Simulation summary

Within HSE06+D3, CsAgCdTe2 (space group Pnma) is found to have a calculated band gap of 1.3 eV.

Within DFT-HSE06, Ba2CaB2O6 (space group R-3m) is found to have a calculated band gap of 6.0 eV.

Within DFT-HSE06, Li2CuCl3 (space group I4/mmm) is found to have a calculated band gap of 3.1 eV.

Ca6MgAl (space group I4/mmm) was studied in DFT-r2SCAN, where its calculated band gap equals 0.0 eV.

Within sX-LDA, BaCu3O4 (space group Cmmm) (+4.5% uniaxial strain along [001]) (remark: doubtful) is found to have a calculated band gap of 2.9 eV.

AcCuCl4 (space group I4_1/a) was studied in DFT-HSE06, where its calculated band gap equals 4.5 eV.

Sc6Ga2O (space group Fm-3m) (lattice fixed to that of Sc6Al2O) was studied in DFT-r2SCAN, where its calculated band gap equals 0.0 eV.

Zr3Se4Te2 (space group P-3m1) was studied in optB88-vdW, where its calculated band gap equals 0.0 eV.

Within DFT-HSE06, Ba2GdNbO6 (space group Fm-3m) is found to have a calculated band gap of 4.4 eV.

Ga2SeS2 (space group Cc) was studied in DFT-HSE06, where its calculated band gap equals 2.8 eV.

Na6Sn2Se7 (space group C2/c) was studied in DFT-HSE06, where its calculated band gap equals 2.4 eV.

Within DFT-HSE06, Sc4Se3S2 (space group C2/m) is found to have a calculated band gap of 0.0 eV.